{"formula": "hexagonal Dy3CuGeS7", "sg": "P6_3", "case": "at 600 kelvin", "xc": "r2SCAN", "cubic-to-harmonic force ratio in percent at classical thermal displacements": 24, "percentage share of four-phonon interactions in the scattering of heat-conducting phonons": 15, "percent of lattice heat conduction due to interband phonon tunneling": 23}
{"formula": "orthorhombic Y3RuO7", "sg": "Amm2", "case": "at 300 kelvin", "xc": "r2SCAN", "cubic-to-harmonic force ratio in percent at classical thermal displacements": 15, "percentage share of four-phonon interactions in the scattering of heat-conducting phonons": 25, "percent of lattice heat conduction due to interband phonon tunneling": 32}